First-principles data

BaGd₂Sc₂O₇ (space group P4₂/mnm, No. 136) by DFT-r2SCAN → dω_max/dP 6.3 cm-1/GPa, mode Grüneisen parameter of the highest-frequency phonon 1.30, minimum mode Grüneisen parameter for frequencies at or above 50 cm-1 0.53, incompressibility 148 GPa